DFT results

Compound & Symmetry & Theory & Result \\
\hline
Mg$_2$Ge$_2$As$_3$P & C2 & r2SCAN & stiffness coefficient c$_{11}$ 100 GPa; stiffness coefficient c$_{12}$ 49.1 GPa; stiffness coefficient c$_{13}$ 32.6 GPa; stiffness coefficient c$_{22}$ 98.2 GPa; stiffness coefficient c$_{23}$ 46.6 GPa; stiffness coefficient c$_{33}$ 109 GPa \\
Y$_3$Ru$_2$Ga$_4$ & C2/m & r2SCAN & stiffness coefficient c$_{44}$ 65.5 GPa; stiffness coefficient c$_{55}$ 38.4 GPa; stiffness coefficient c$_{66}$ 64.7 GPa; stiffness coefficient c$_{15}$ 0.1 GPa; stiffness coefficient c$_{25}$ 21.7 GPa; stiffness coefficient c$_{35}$ -10.6 GPa \\
Be2SnGeAs4 & I-4 & r2SCAN & stiffness coefficient c$_{16}$ 0.2 GPa \\
Pt$_2$GaGe & P2$_1$/m & r2SCAN & stiffness coefficient c$_{44}$ 70.3 GPa; stiffness coefficient c$_{55}$ 87.0 GPa; stiffness coefficient c$_{66}$ 80.2 GPa; stiffness coefficient c$_{15}$ 5.4 GPa; stiffness coefficient c$_{25}$ 1.8 GPa; stiffness coefficient c$_{35}$ -2.5 GPa \\
L12 Fe$_3$Al & - & r2SCAN & stiffness coefficient c$_{11}$ 172 GPa; stiffness coefficient c$_{12}$ 171 GPa; stiffness coefficient c$_{44}$ 139 GPa \\
BaSb$_2$S$_4$ & Cmcm & r2SCAN+rVV10 & stiffness coefficient c$_{11}$ 108 GPa; stiffness coefficient c$_{12}$ 46.0 GPa; stiffness coefficient c$_{13}$ 38.0 GPa; stiffness coefficient c$_{22}$ 77.0 GPa; stiffness coefficient c$_{23}$ 55.5 GPa; stiffness coefficient c$_{33}$ 87.3 GPa \\
ordered SrTe$_{0.8}$Se$_{0.2}$ & I4/mmm & r2SCAN+rVV10 & stiffness coefficient c$_{11}$ 68.4 GPa; stiffness coefficient c$_{12}$ 33.9 GPa; stiffness coefficient c$_{13}$ 11.2 GPa; stiffness coefficient c$_{33}$ 92.2 GPa; stiffness coefficient c$_{44}$ 17.2 GPa; stiffness coefficient c$_{66}$ 40.2 GPa \\
La$_4$Cu$_3$MoO$_{12}$ & P2$_1$/m & r2SCAN & stiffness coefficient c$_{44}$ 50.7 GPa; stiffness coefficient c$_{55}$ 45.3 GPa; stiffness coefficient c$_{66}$ 48.0 GPa; stiffness coefficient c$_{15}$ -0.7 GPa; stiffness coefficient c$_{25}$ 0.0 GPa; stiffness coefficient c$_{35}$ -0.2 GPa \\